First-principles data

r2SCAN+rVV10 with independent particles and r2SCAN+rVV10's gap, where absorption reaches 1 per μm predicts that cubic rubidium hexaiodotellurate (Fm-3m) (remark: by direct transitions alone, 0.39 eV above the indirect gap) has a photon energy at α = 1 × 10⁴ cm⁻¹ of 1.77 eV. MACE-MPA-0+D3(BJ) (machine-learned potential) predicts that TiSnS4 (P3m1) has a frequency of the lowest Γ-point optical mode (negative values denote imaginary frequencies) of 32.36 cm^-1. r²SCAN predicts that cubic Cs2NaAlF6 (Fm-3m) (no spin) has a crystallographic density Dx of 4.49 g/cc and a cohesive energy of 4.56 eV atom⁻¹. r²SCAN predicts that RbInH2 (Cmcm) has a ΔHf of -0.2 eV atom⁻¹. r2SCAN+rVV10 predicts that hexagonal CsMnSb (P6_3/mmc) has a theoretical electronic band gap of 0.8 eV. r²SCAN gives orthorhombic AgMn2BS4 (Pmn2_1) a mean atomic volume of 19 Å^3/atom. r2SCAN+rVV10 predicts that monoclinic potassium tetrafluoroferrate(III) (P2_1/c) has a maximum local moment m_max of 3.94 Bohr magnetons, a magnetization of 0.00 T and an E(lowest non-FM order) − E(FM) of -97 meV per magnetic atom. r2SCAN+rVV10 predicts that monoclinic Nb5Sb2Te2 (C2/m) has a net spin moment of 0.0 Bohr magnetons per atom. r²SCAN predicts that LuAg2Zn (Fm-3m) has a shear elastic modulus of 11 GPa and an E of 32 GPa. r²SCAN predicts that hexagonal Y5Bi3F (P6_3/mcm) (remark: the magnetic order is undecided) has a maximum local moment m_max of 0.23 Bohr magnetons, a magnetization of 0.00 T, a spin polarization ratio at the Fermi energy (absolute value) of 0.0 % and an E(lowest non-FM order) − E(FM) of -1.3 meV per magnetic atom. r²SCAN gives orthorhombic Pt2PdSi (Cmcm) a net spin moment of 0.0 Bohr magnetons per atom. rev-vdW-DF2 gives tetragonal LiBiTe2 (I4_1/amd) a net spin moment of 0.0 Bohr magnetons per atom.